Q: What does RPBE give for CuSn [Pm-3m]?
A: The unit cell volume (2 atoms) is 39.57 Å³.

Q: What does r2SCAN meta-GGA give for InSnI2Br [Cm]?
A: The unit cell volume is 816.3 Å³ and the number of atoms in the cell is 20.

Q: What does r2SCAN meta-GGA give for AlSI [Pca21]?
A: The unit cell volume (Z = 4) is 390.7 Å³.

Task: estimate the TM result for MgLa2 [Cmcm].
Answer: unit cell volume (Z = 4) 392.4 Å³ and volume per atom 32.70 Å³

Task: estimate the DFT (PBEsol) result for Mg2Y [I41/amd].
Answer: unit cell volume 614.3 Å³ and number of atoms in the cell 24

Task: estimate the r²SCAN+U result for Sr2HoWO6 [C2/m].
Answer: unit cell volume 278.4 Å³, number of atoms in the cell 20 and volume per atom 13.92 Å³

Task: estimate the r2SCAN meta-GGA result for Hf4Zr3N [I4/mmm].
Answer: unit cell volume 323.4 Å³, number of formula units Z 2 and volume per atom 20.21 Å³

Q: What does AM05 give for CsLi2Sb [R-3m]?
A: The unit cell volume (hexagonal axes) is 387.2 Å³ and the number of atoms in the cell is 12.

Task: estimate the r2SCAN meta-GGA result for Au7Pd2In2 [Immm].
Answer: unit cell volume 404.3 Å³ and number of atoms in the cell 22

Q: What does r2SCAN meta-GGA give for Li6ZnGa2 [R-3m]?
A: The unit cell volume (hexagonal axes, 27 atoms) is 403.9 Å³ and the volume per atom is 14.96 Å³.

Q: What does EAM (force field) give for Mo [Im-3m]?
A: The unit cell volume (2 atoms) is 31.26 Å³.

Task: estimate the r²SCAN+rVV10 result for K2MnAsCl [P4/nmm].
Answer: unit cell volume 272.3 Å³, number of atoms in the cell 10 and volume per atom 27.23 Å³

Q: What does HSE06 hybrid DFT give for In2Ga3N2As3 [Imm2]?
A: The unit cell volume (Z = 2) is 390.0 Å³.

Q: What does PET-OMat-S (machine-learned potential) give for Nb2Rh2In [I4/mmm]?
A: The unit cell volume is 172.4 Å³ and the number of formula units Z is 2.

Task: estimate the DFT (PBEsol) result for Li3Ag [Fm-3m].
Answer: unit cell volume 262.3 Å³, number of formula units Z 4 and volume per atom 16.39 Å³

Task: estimate the HSE06 hybrid DFT result for PuGa2 [P6/mmm] (remark: doubtful: it relaxed to a cell whose proportions differ from the given one's by over 8%).
Answer: unit cell volume 62.91 Å³ and number of formula units Z 1